Calculated properties

Crystal  Space group  Case  Theory  Remark  Formation energy per atom [eV atom⁻¹]  observed
Cu2CdSiSe2S2  C2  -  r2SCAN+rVV10  -  -0.55  -
WTe2  Pmn21  -  HSE06+D3  -  -0.14  formation enthalpy = -38 kJ/mol, or -0.131 eV/atom (single crystal, 298.15 K, fluorine combustion calorimetry)
CaFe2O4  P1  -  DFT (r2SCAN)  -  -2.08  CaFe2O4 (Pnma): formation enthalpy = -1479.5 kJ/mol, or -2.1906 eV/atom (298 K)
MoNi  Pmma  -  hybrid DFT (HSE06)  doubtful: it includes the strain energy of another functional's geometry  0.13  -
ScSiO2(BO3)  P-1  no spin  DFT (r2SCAN)  -  -3.14  -
W5Ga  P4/nmm  no spin  DFT (r2SCAN)  -  0.05  -
SrAgCoF6  Cc  -  PBE+U  -  -2.67  -
In2SnSe3  P21/m  -  DFT (r2SCAN)  -  -0.48  -
CuSeO4·5H2O  P-1  -  r2SCAN+rVV10  -  -0.98  formation enthalpy = -1973.3 kJ/mol for CuSeO4(H2O)5, or -0.97391 eV/atom (single crystal, 298 K, solution calorimetry)
Sr2AlSbO5  P21/c  -  DFT (r2SCAN)  -  -2.71  -
ordered MgSiAs0.5P1.5  C2  -  DFT (r2SCAN)  -  -0.50  -
KCN  R3m  -  RPA@r2SCAN  -  -0.40  KCN (Fm-3m): formation enthalpy = -113 kJ/mol (298 K)
Pb2Sn3HgSe6  Cm  -  DFT (r2SCAN)  -  -0.45  -
Li2RaGeSe4  I-42m  -  r2SCAN+D3(BJ)-ATM  -  -1.32  -
Bi2NiTcO6  R3  -  r2SCAN+rVV10  -  -1.42  -
La8RuAl2  C2/m  -  DFT (r2SCAN)  -  -0.25  -